Simulation summary

Cd5PbS6 (C2/m) was studied in DFT-PBEsol (remark: doubtful), where its relative permittivity εr (electronic contribution, averaged over directions) equals 11.58 and its static refractive index n(0) averaged over directions equals 3.403.

Within a hydrogen-like model (on r²SCAN's band mass), substitutional tellurium on the bismuth site in Ga8BiAs7 (F-43m) (remark: a hydrogen-like estimate) is found to have a donor level below the CBM (HSE06) of 0.00 eV and a deepest defect level from the nearest band edge (HSE06) of 0.00 eV.

Within DFT-PBEsol, Na3In3Se2S4 (C2/m) is found to have a formation energy from the elements of -0.9 eV/atom.

CuAsO3 (R-3) was studied in DFT (r2SCAN), where its wavelength at the reflectance minimum equals 450 nm and its reflectivity at the dip equals 18 %.

Within r²SCAN+SOC, HfZr4Zn(110) (P4/mmm) (8.9 Å thick layer) is found to have a surface formation energy of 1.6 J m⁻².

Zn2V2Se3S3 (Pm) was studied in DFT (r2SCAN) (remark: doubtful: the result may have an error that comes from the set-up or the analysis), where its avg. 1NN shell distance (Zn site) equals 2.731 angstrom.

La4Rh3 (I-43d) was studied in DFT (r2SCAN), where its reflectivity for light of wavelength 450 nm equals 53 %, its reflectivity for light of wavelength 550 nm equals 54 %, its reflectivity for light of wavelength 633 nm equals 56 % and its reflectivity for light of wavelength 650 nm equals 57 %.

Electrons in the conduction band of holmium oxyfluoride (R-3m) was studied in hybrid DFT (HSE06), where its absolute Seebeck coefficient S(T = 300 K) at doping level N = 1e+18 cm⁻³ equals -660 μV/K, its absolute Seebeck coefficient S(T = 300 K) at doping level N = 1e+19 cm⁻³ equals -462 μV/K, its absolute Seebeck coefficient S(T = 300 K) at doping level N = 1e+20 cm⁻³ equals -264 μV/K and its absolute Seebeck coefficient S(T = 300 K) at doping level N = 1e+21 cm⁻³ equals -78 μV/K.